1. KLuW2O8 (No. 15), neutral Lu interstitial, 48-atom supercell, elemental reference states: optB88-vdW (remark: doubtful: it includes the strain energy of another functional's geometry) E_f 0.49 eV